Formula; Space group; Theory; Result
Au2AlGaSe4; I222; rev-vdW-DF2; "conventional cell volume 388.4 Å³; number of formula units Z 2"
HfZr2N3; I4/mmm; GGA-PBEsol; conventional cell volume (12 atoms) 139.8 Å³
Tb6FeSb2; P-62m; r²SCAN; "conventional cell volume 246.5 Å³; number of atoms in the cell 9; volume per atom 27.39 Å³"
Y2N; R-3m; r2SCAN+D4; "conventional cell volume (hexagonal axes) 188.9 Å³; number of formula units Z 3"
fluorite-type CoF2; -; r2SCAN+U; "conventional cell volume 123.6 Å³; number of formula units Z 4"
In3AlSb3As; R3m; PET-MAD-S 1.6 (machine-learned potential); "conventional cell volume (hexagonal axes) 761.9 Å³; number of atoms in the cell 24"
Au3Ag4; C2/m; EAM (force field); "conventional cell volume 242.8 Å³; number of formula units Z 2"
Mg4IrPtSi2; P-6m2; PET-OMat-S (machine-learned potential); "conventional cell volume 136.4 Å³; number of atoms in the cell 8"